DFT results

With r2SCAN+rVV10, we obtain for orthorhombic CaPdBi₃ in Amm2 an E_hull of 84 meV per atom, a cohesive energy per atom of 3.29 eV/atom, an electronic density of states at the Fermi level N(E_F) of 0.41 per eV per atom, a band-structure Sommerfeld coefficient γ_band of 4.85 mJ/(mol K²), a density of 9.12 g/cm^3 and a formation energy E_f calculated with spin–orbit coupling (SOC) of -0.425 eV/atom. With r²SCAN, we obtain for tetragonal Ti₂MoIn in P4/mmm an E_hull of 0.0 meV per atom, a cohesive energy per atom of 4.64 eV/atom, an electronic density of states at the Fermi level N(E_F) of 0.66 per eV per atom, a band-structure Sommerfeld coefficient γ_band of 6.24 mJ/(mol K²) and a density of 7.32 g/cm^3. With r²SCAN, we obtain for tetragonal TiPt₉Cu₂ in P4/mmm an E_hull of 17 meV per atom, a cohesive energy per atom of 5.71 eV/atom, an electronic density of states at the Fermi level N(E_F) of 1.07 per eV per atom, a band-structure Sommerfeld coefficient γ_band of 30.4 mJ/(mol K²), a density of 18.26 g/cm^3 and a formation energy E_f calculated with spin–orbit coupling (SOC) of -0.392 eV/atom. With r²SCAN, we obtain for rhombohedral Zr₃Pd₂Zn₇ in R-3m an E_hull of 45 meV per atom, a cohesive energy per atom of 3.38 eV/atom, an electronic density of states at the Fermi level N(E_F) of 0.54 per eV per atom, a band-structure Sommerfeld coefficient γ_band of 15.4 mJ/(mol K²) and a density of 8.07 g/cm^3.